Calculations on Zn3PtY3Ge2 (P-62m) with DFT-r2SCAN yield a DOS at EF of 0.37 per eV per atom.

With r2SCAN+U shifted to the HSE06 gap, we obtain for Rb2KMnF6 (I4/m) a threshold energy for direct absorption of 1 per micrometer of 6.21 eV, a calculated absorption onset energy minus bandgap of 2.52 eV, a threshold energy for direct absorption of 10 per micrometer of 7.04 eV, a coefficient of direct absorption for 589 nm light of 0.00 per μm and an ideal solar cell efficiency η (thickness L = 0.5 μm, direct absorption) of 0.1 %.

With DFT-r2SCAN, we obtain for GaTa2C MAX phase ((0001) biaxial strain, ε = -1.2%) a lowest optical-branch frequency at the BZ center (negative for an imaginary mode) of 63.32 cm^-1.

With DFT-HSE06, we obtain for N on O's site in Y3ScO6 (Cmc21) (site 4a at 0 0.48 0.83) a (0/1-) defect level above the top of the valence band of 2.06 eV and a (0/1-) defect level below the bottom of the conduction band of 3.34 eV.

Calculations on Be24Zn7GeTe32 (P-42m) with r2SCANh yield a ΔHf of -0.5 eV/atom.

Calculations on Hg3Be2S4Se (Imm2) with DFT-PBEsol yield a ΔHf of -0.4 eV/atom.

With DFT-HSE06, we obtain for BaAgZr2F11 (I41/a) a calculated band-gap energy of 5.7 eV.

Calculations on AmTl3Se3 (P2_1/m) with r2SCAN+rVV10 yield a Drude plasma frequency of 1.06 eV, a square root of the mean-square Fermi velocity of 1.96 ×10⁵ m/s, a λ × ρ0 of 93.9 ×10⁻¹⁶ Ω m², a ħω_p,min of 0.38 eV, a largest principal plasma frequency of 1.74 eV and an electrical resistivity times electron mean free path (ρ·λ) for transport along the best axis of 36.9 ×10⁻¹⁶ Ω m².

Calculations on NbAlO4 (Fd-3m) with HSE06+BSE yield a lowest direct exciton binding energy of 1.385 eV, a photon energy of the first optically allowed exciton resonance of 4.986 eV and an index of refraction n at a wavelength of 589 nm accounting for electron-hole attraction of 2.027.

With DFT-r2SCAN, we obtain for Ga_Pt (next to 3 Pt and 3 Te) in Pt2Te3 (C2/m) (1-in-12 replacement) a substitutional energy of 0.9 eV.

With DFT-r2SCAN, we obtain for K2C2O4·H2O (C2/c) a hull distance of 46 meV/atom, a cohesion energy of 4.77 eV/atom and a calculated density of 2.20 g/cm^3.

Calculations on Fr2LiLaBr6 (Fm-3m) with DFT-HSE06 yield a calculated minimum direct band gap of 5.34 eV, a calculated band gap including spin-orbit coupling of 5.21 eV and a calculated minimum direct band gap with spin-orbit coupling of 5.21 eV.

With DFT-HSE06, we obtain for Ta2MgO6 (C2/m) a GH of 44.84 GPa, an E_VRH of 119.9 GPa, a Hill-averaged Poisson ratio of 0.337, a vL (polycrystal) of 5.033 km/s, a polycrystalline transverse sound velocity of 2.498 km/s and a Debye temperature (elastic) of 360.8 K.

With DFT-r2SCAN, we obtain for Ga3Zn4PdCa2 (P-4m2) an Im ε_inter at ħω = 3 eV of 9.1 and an Im ε_inter at ħω = 5 eV of 5.8.

Calculations on wurtzite ZnTe (P63mc) (+2.25% shear strain between [1-100] and [11-20]) with DFT-r2SCAN yield a strain-induced change in total energy of 1.114 meV/atom and a shear stress τ of 0.553 GPa.

Calculations on Sc6Ru5In (Immm) with DFT-r2SCAN yield a scandium 3d density of states at the Fermi energy per eV per scandium atom of 0.29, a ruthenium 4d density of states at the Fermi energy per eV per ruthenium atom of 0.25, an indium 5s density of states at the Fermi energy per eV per indium atom of 0.031 and an indium 5p density of states at the Fermi energy per eV per indium atom of 0.37.

Calculations on CuFr2Cl5 (I4mm) with r2SCAN+rVV10 shifted to the HSE06 gap yield a threshold energy for direct absorption of 10 per micrometer of 1.35 eV and an ideal solar cell efficiency η (thickness L = 0.5 μm, direct absorption) of 21.9 %.

With DFT-r2SCAN, we obtain for CuSrTeO6 (P312) an average vibrational frequency of the strontium atoms of 124 cm^-1, an average vibrational frequency of the copper atoms of 295 cm^-1, an average vibrational frequency of the tellurium atoms of 236 cm^-1 and an average vibrational frequency of the oxygen atoms of 439 cm^-1.

With r2SCAN+rVV10, we obtain for Cs2RbInAs2 (Ibam) a minimum In–As interatomic distance of 2.74 angstrom, a minimum Rb–As interatomic distance of 3.42 angstrom and a minimum Cs–As interatomic distance of 3.59 angstrom.

With DFT-r2SCAN, we obtain for a (100) slab of RhMgDy4 (F-43m) (terminated by 4 Dy, with Dy and 2 Mg beneath and, on the other side, Dy-terminated, with 2 Mg beneath) a mean surface excess energy per unit area of 1.18 J m-2 and a mean direction-averaged surface stress (tensile positive) of 0.5 N/m.

Calculations on Nb2AgF11 (Ibam) with DFT-r2SCAN yield an electron effective mass for density of states calculations of 9.7 m₀, a conduction band effective density of states Nc at 300 K of 7.6e+20 cm⁻³, an energy offset of the second conduction band from the first of 0.00 eV, a hole effective mass of 24 m₀, an effective hole mass for density of states calculations of 14 m₀ and a valence band effective density of states Nv at 300 K of 1.3e+21 cm⁻³.

Calculations on half-Heusler AlLiSi with DFT-r2SCAN yield a ΔHf of -0.3 eV/atom.

With DFT-r2SCAN, we obtain for the 193Ir Mössbauer parameters of CuIrRhGe (F-43m) an Ir Mössbauer shift δ (w.r.t. Ir metal) of -1.19 mm/s and a ΔEQ(Ir) of 0.00 mm/s.

Calculations on MnSbSe4 (C2/m) (evaluated at temperature T = 600 K) with r2SCAN+rVV10 yield a cubic force at classical thermal amplitudes (% of harmonic) of 28, a four-phonon percentage of the total scattering rate of heat-carrying phonons of 11 and a percentage contribution of tunneling to thermal conductivity of 2.

Calculations on VFeLaCaO6 (Pc) with r2SCAN+U yield a magnetic moment of 0.0 Bohr magnetons per atom.

Calculations on Ta2SrTl2O7 (C2/m) with r2SCAN+rVV10 shifted to the HSE06 gap yield a n (λ = 589 nm, E at 43° to a) of 2.27, a refractive index at 589 nm for light polarized along b of 2.31 and a 589 nm refractive index for polarization 32° off the c-axis of 2.38.

Calculations on ordered Cs0.5Rb0.5CuS0.5Se0.5 (Amm2) (superlattice, 1/1 stacking) with PET-MAD-S 1.6 (machine-learned potential) yield a volume per atom of 34 Å³ per atom.

With HSE06+D3, we obtain for zinc-blende InSb (F-43m) a compression modulus of 51 GPa. As measured, it has a bulk modulus of 47.4 GPa (zincblende).

With DFT-r2SCAN, we obtain for Mo2Lu2C3 (C2/m) a reflectance at 450 nm of 42 %, a reflectance at 550 nm of 46 %, a reflectance at 633 nm of 46 % and a reflectance at 650 nm of 46 %.

With r2SCAN with spin–orbit coupling, we obtain for mobile electrons in InAuSe2 (I-42m) a thermopower at 600 K for a doping level of 1e+18 cm⁻³ of -504 uV/K, a thermopower at 600 K for a doping level of 1e+19 cm⁻³ of -312 uV/K, a thermopower at 600 K for a doping level of 1e+20 cm⁻³ of -163 uV/K and a thermopower at 600 K for a doping level of 1e+21 cm⁻³ of -66 uV/K.

With DFT-r2SCAN, we obtain for Li8SiO6 (P63cm) a hull distance of 0.0 meV/atom, a cohesion energy of 4.62 eV/atom and a calculated density of 2.24 g/cm^3.

Calculations on RuPtO4 (Cmmm) with DFT-r2SCAN yield a ρλ along the worst axis of 639 ×10⁻¹⁶ Ω m².